Computed values

Within r²SCAN+U, the Cr₂Al₄O₉(0001) surface (P3̄c1, no. 165) (top layer Al, then 3 O) is found to have an outward shift δz of outer Al atoms with respect to mid-slab of -0.74 Å.

Within r²SCAN, the VAlO₄(101) surface (F4̄3m, no. 216) (remark: perhaps lowered by a distortion) is found to have a surface energy γ of 0.80 J m-2.

CdCuAgSiTe₄ (I4̄, no. 82) was studied in GGA-PBEsol, where its compression modulus equals 52 GPa.

a film of hexagonal LaCu₂ (0001) on tetragonal Pt₃Ge (101) was studied in r²SCAN+rVV10, where its work of separation equals 3.24 J m-2, its minimum interfacial distance equals 2.82 Å and its contact potential equals -2.57 eV.

Within DFT-LDA, C₃₀H₁₈ (P2₁/c, no. 14) (at p = 6 GPa) is found to have a calculated band gap of 2.00 eV.

Within HSE, FeGa3N4 (Pmm2) (carriers: holes) (remark: without spin-orbit coupling) is found to have a hole mass m_h along the lowest-mass direction with the HSE06 hybrid functional of 1.77 m_e, a maximum effective mass of holes over all directions with the HSE06 hybrid functional of 3.17 m_e, an assured hole DOS mass m_dh calculated with the HSE06 hybrid functional of 3.06 m_e, a valence-band N_v*K* at the HSE06 level of 6.5, an assured p-type complexity factor at the HSE06 level of 1.6 and a HSE06 minimum direct VB1–VB2 splitting near the VBM of 0.00 eV.

orthorhombic FeS₂ was studied in r²SCAN, where its maximum polar LO phonon wavenumber equals 456 1/cm.

CrAlLa₂O₆ (C2/m, no. 12) (temp. 300 K) was studied in r²SCAN+U, where its phonon frequency below which 50% of the heat is carried for a grain size of 100 nm equals 108 1/cm and its phonon frequency below which 90% of the heat is carried for a grain size of 100 nm equals 401 1/cm.

C₂₀H₂₆N₄O₆ (P1̄, no. 2) was studied in r²SCAN+rVV10, where its E above hull equals 139 meV atom⁻¹, its crystal binding energy relative to isolated atoms equals 4.81 eV per atom and its density equals 1.47 g cm⁻³.

A Cl substitutional on O in Al₂Y₄O₉ (P2₁/c, no. 14) (Wyckoff site 4e at 0.08, 0.51, 0.39, growth conditions giving the lowest defect formation energy) was studied in r²SCAN with HSE06 band edges, where its E_form (E_F at midgap) equals -0.45 eV.

Within r²SCAN+rVV10, AlGeTe₃ (Cmc2₁, no. 36) is found to have a minimum Al–Te interatomic distance of 2.61 Å and a minimum Ge–Te interatomic distance of 2.83 Å.

Within GGA-PBEsol, ordered In₀.₂₅Al₀.₇₅P₀.₇₅Sb₀.₂₅ (Amm2, no. 38) (lattice parameters set to GaAl₃P₃Sb values) is found to have a softest optical mode frequency at q = 0 (negative if unstable) of -34.95 1/cm.

Within r²SCAN, Ag3(AsO4)2 (P-1) is found to have an O 2p electron count per atom (filled states) of 4.9 and a mean energy of the filled oxygen 2p states measured from the Fermi level of -3.63 eV.

Within r²SCAN+rVV10, PuTlCsSe₃ (P2₁/m, no. 11) is found to have a V_zz at the Cs nucleus of -11.7 ×10²¹ V/m², a quadrupole asymmetry parameter for cesium of 0.05, a Cs quadrupolar coupling constant C_Q (absolute value) of 0.972 MHz, a highest nuclear quadrupole resonance frequency of cesium of 0.208 MHz, a V_zz at the Tl nucleus of -8.01 ×10²¹ V/m² and a quadrupole asymmetry parameter for thallium of 0.15.

MoCr₄ (R3̄m, no. 166) was studied in HSE, where its cell volume per atom equals 12.1 Å³ per atom.

OsAg₃Br₉ (Cc, no. 9) was studied in r²SCAN+rVV10, where its magnetic moment per atom equals 0.00 Bohr magnetons per atom.